Computed values

crystal & symmetry & functional & result \\
\hline
BaCa$_2$Ni$_4$Si$_4$Sr & I4mm, tetragonal & r²SCAN & cell volume (24 atoms) 538.3 Å³ \\
intermetallic Fe$_4$Pt$_5$ & I4/mmm, tetragonal & r²SCAN & cell volume (Z = 2) 255.8 Å³; volume per atom 14.21 Å³ \\
CCl3F3Si & C2/m & PET-MAD-S 1.6+D3(BJ) (machine-learned potential) & cell volume (Z = 4) 654.6 Å³ \\
calcium gallium silicide CaGa$_5$Si$_3$ & P2$_1$/m, monoclinic & r²SCAN & cell volume 362.3 Å³; number of atoms in the cell 18 \\
gallium aluminum bismuth arsenide Ga$_7$Al$_7$BiAs$_{13}$ & R3, rhombohedral & r2SCANh & cell volume (hexagonal axes, Z = 3) 1950 Å³ \\
Li3Ti3Ir3SnSi2 & Imm2 & AM05 & cell volume 329.2 Å³; number of atoms in the cell 24 \\
intermetallic Al$_8$Sn & I4/mmm, tetragonal & GGA-PBEsol & cell volume (Z = 2) 313.8 Å³ \\
ZnTe & R3m & HSE06+D3 & cell volume (hexagonal axes, 30 atoms) 826.2 Å³ \\
SnAu & Pm-3m & GGA-PBEsol & cell volume 42.25 Å³; number of formula units Z 1 \\
scandium tungsten nitride ScWN$_3$ & Pnma, orthorhombic & r²SCAN & cell volume (20 atoms) 217.2 Å³; volume per atom 10.86 Å³ \\
titanium tin oxide TiSn$_2$O$_4$ & P4$_2$/mbc, tetragonal & r2SCAN+U & cell volume (28 atoms) 432.6 Å³ \\
ZB AsGa & - & PBE+D3(BJ) & cell volume 183.3 Å³; number of atoms in the cell 8; volume per atom 22.91 Å³ \\
CoGeMo$_2$Se$_6$ & P-3m1, trigonal & r2SCAN+rVV10 & cell volume 200.5 Å³; number of atoms in the cell 10 \\
SnPbZr2O6 & Pmm2 & GGA-PBE & cell volume 148.7 Å³; number of atoms in the cell 10 \\
intermetallic Nb$_3$CuAu$_2$Zn$_6$ & Cmmm, orthorhombic & GGA-PBEsol & cell volume (Z = 2) 359.3 Å³ \\
indium gallium aluminum arsenide In$_2$GaAlAs$_4$ & R3m, rhombohedral & vdW-DF3-opt2 & cell volume (hexagonal axes) 617.2 Å³; number of formula units Z 3; volume per atom 25.72 Å³ \\
GeSi5 & P31m & GGA-PBE & cell volume 251.9 Å³; number of atoms in the cell 12 \\
GeSi$_5$Sn$_2$ & Cmm2, orthorhombic & r²SCAN & cell volume 379.3 Å³; number of atoms in the cell 16; volume per atom 23.70 Å³ \\
Sc3Ga & Pm-3m & SevenNet-0 (machine-learned potential) & cell volume (4 atoms) 85.18 Å³; volume per atom 21.30 Å³ \\
cesium lead cobalt bromide CsPbCo$_2$Br$_8$ & R-3, rhombohedral & r2SCAN+U+rVV10 & cell volume (hexagonal axes, Z = 3) 1162 Å³; volume per atom 32.28 Å³ \\
LiTiO(PO4) & Pnma & r²SCAN & cell volume (Z = 4) 341.1 Å³ \\
LaV3O9 & P21/m & HSE & cell volume (26 atoms) 347.9 Å³; volume per atom 13.38 Å³ \\
zinc aluminum fluoride ZnAlF$_5$ & C2/c, monoclinic & r²SCAN & cell volume 319.5 Å³; number of formula units Z 4; volume per atom 11.41 Å³ \\
intermetallic Ti$_4$Ta$_3$Ni & Im-3m, cubic & r²SCAN & cell volume 262.1 Å³; number of formula units Z 2 \\